formula, space group, functional, result
MnSbSe, P21/c, r²SCAN, energy above hull 216 meV/atom; cohesive energy 3.18 eV/atom; states at Fermi level 0.24 per eV per atom; unenhanced Sommerfeld coefficient 1.68 mJ/(mol K²); density 5.92 g/cm³; formation energy with spin-orbit coupling -0.410 eV/atom
SnIrCa, "P-62m, #189", r²SCAN, energy above hull 42 meV/atom; cohesive energy 4.76 eV/atom; states at Fermi level 0.48 per eV per atom; unenhanced Sommerfeld coefficient 3.42 mJ/(mol K²); density 9.08 g/cm³; formation energy with spin-orbit coupling -0.575 eV/atom
Pt7Sc, "Fm-3m, #225", "r2SCAN, harmonic, at constant volume", harmonic heat capacity at 298 K by r2SCAN 192.8 J/(mol K)
InAuYb, "P-62m, #189", r²SCAN, vibrational entropy (50 K) 28.8 J/(mol K); vibrational entropy (100 K) 68.1 J/(mol K); vibrational entropy (200 K) 116.1 J/(mol K); vibrational entropy (298 K) 145.2 J/(mol K); vibrational entropy (600 K) 197.1 J/(mol K); vibrational entropy (1000 K) 235.2 J/(mol K)